First-principles data

Sb2O5 (Cc); DFT (PBEsol); total magnetic moment 0.00 μB/formula unit